r²SCAN run on CaScAl₆ in P4/mmm finished: energy of formation = -0.31 eV/atom
rev-vdW-DF2 run on MgVI₄ in P2/m finished: energy of formation = -1.06 eV/atom
HSEsol run on AlTi2O5 in Cmcm finished: energy of formation = -3.22 eV/atom
r²SCAN run on MoGa in P4/nmm finished: energy of formation = -0.08 eV/atom
vdW-DF-cx run on SrMn2As2 in P-3m1 finished: energy of formation = -0.56 eV/atom
r²SCAN run on RbSr2AsI2 in P-3m1 finished: energy of formation = -1.69 eV/atom
r²SCAN run on Hf₂Pt₂In in P4₂/mnm finished: energy of formation = -1.03 eV/atom
r2SCAN+rVV10 run on TlAmBr₃ in Cmcm finished: energy of formation = -1.61 eV/atom
LDA run on Pt₂NiAgCu₈ in P2/m (remark: doubtful: it includes the strain energy of another functional's geometry) finished: energy of formation = -0.03 eV/atom
r2SCAN+rVV10 run on K₂AgCu₂Cl₆ in C2/m finished: energy of formation = -1.26 eV/atom
r²SCAN run on Sr₃Ni₆Sb₄P₂ in Immm finished: energy of formation = -0.67 eV/atom
B3LYP run on antifluorite Rb₂S in Fm3̄m finished: energy of formation = -1.21 eV/atom; vs experiment: formation enthalpy = -83.2 kcal/mol (298 K)
r2SCAN+rVV10 run on C₁₄H₁₀F₂N₂ in P2₁/c finished: energy of formation = -0.10 eV/atom
r²SCAN run on YAu₈In₂ in C2/m finished: energy of formation = -0.33 eV/atom
r2SCAN+U run on BaCu₄VO(PO₄)₄ in P42₁2 finished: energy of formation = -2.19 eV/atom
r²SCAN run on Sr₂PtHfO₆ in Fm3̄m finished: energy of formation = -2.69 eV/atom
r2SCAN+rVV10 run on C₁₆H₁₆N₂ in Cc finished: energy of formation = 0.00 eV/atom
r²SCAN run on Mg₄IrAu₂ in R3̄m finished: energy of formation = -0.50 eV/atom
r²SCAN run on Cu2Si0.5Ge0.5Se3 in Cc, random alloy finished: energy of formation = -0.32 eV/atom
HSE06 run on AuNiSn in P6̄2m finished: energy of formation = 0.00 eV/atom
LDA run on AgBi2F8 in C2/m (remark: doubtful: it includes the strain energy of another functional's geometry) finished: energy of formation = -2.21 eV/atom
PET-OMat-S (machine-learned potential) run on CaHfNbIr₂ in I4̄m2 finished: energy of formation = -0.62 eV/atom
r²SCAN run on Hf₅Ge₂Sb₂ in Cmce finished: energy of formation = -0.69 eV/atom
r2SCAN+rVV10 run on C₁₅H₁₉BBr₂Fe in P1̄ finished: energy of formation = -0.12 eV/atom